Computed values

According to DFT-PBE, RbDy2CuSe4 in Cmcm (remark: 4f moments left out) has a net magnetic moment of 0.00 μB/atom.